Calculated properties

| compound | symmetry | system | method | charge-state +1 formation energy (E_F at the VB maximum) [eV] | charge-state 0 formation energy (E_F at the VB maximum) [eV] | charge-state -1 formation energy (E_F at the VB maximum) [eV] |
|---|---|---|---|---|---|---|
| AuNa₂Sb | Cmcm | Auᵢ center, at the allowed chemical potentials that minimize its formation energy | r2SCAN+rVV10 with HSE06 band edges | 0.39 | 1.05 | 2.41 |